DFT results

Rb4SrMn3F12 (Im-3m) / r²SCAN+U / formation energy: -3.2 eV atom⁻¹
Y2.167Sc3.833WO12 (R-3), random substitutional alloy / DFT (r2SCAN) / average volume per atom: 12 Å³ per atom
GaAlN2 (R3m) / HISS / computed bandgap energy E_g from HISS: 4.91 eV / computed difference between the lowest direct and fundamental band gaps (E_dir − E_g) in HISS: 0.00 eV
MgTiNi (P4/nmm), neutral Mg vacancy (V_Mg), 24-atom host supercell, chemical potentials taken from the elemental phases / DFT (r2SCAN) / ΔE_f: 1.6 eV
PB3O6 (C2) / DFT (LDA) / average electron effective mass: 1.46 m_e
RaCuSF (P4/nmm) / DFT (r2SCAN) / formation energy: -2.2 eV atom⁻¹
TaZn2Al (P4/mmm) / DFT (r2SCAN) / average Ta Bader charge: 0.21 e / average Zn Bader charge: -0.47 e / average Al Bader charge: 0.73 e
Cd4BeS5 (I-4) / DFT (r2SCAN) / wavenumber shift per unit pressure of the highest-lying mode: 14.7 cm-1/GPa / −∂ln ν/∂ln V for the topmost phonon mode: 2.04 / minimum phonon Gruneisen parameter with a low-frequency cutoff of 50 cm-1: -0.8 / modulus of volume elasticity: 66 GPa